Simulation summary

formula & symmetry & theory & shear modulus of elasticity [GPa] & modulus of elasticity in tension [GPa] & Poisson's ratio & mass density [g/cm3] & B [GPa] & A^U \\
\hline
Ni2FeV3(PO4)6 & P1 & r2SCAN+U & 58.1 & 154 & 0.33 & 3.50 & 148 & 0.36 \\
InZnZrSc & Pmmm & r2SCAN & 49.7 & 125 & 0.26 & 6.45 & 87.5 & 1.1 \\
ZnFeSc & Imma & r2SCAN & 49.8 & 127 & 0.28 & 5.86 & 95.7 & 0.35 \\
NbTaY2Si2 & P-4m2 & r2SCAN & 59.2 & 151 & 0.27 & 6.76 & 109 & 2.3 \\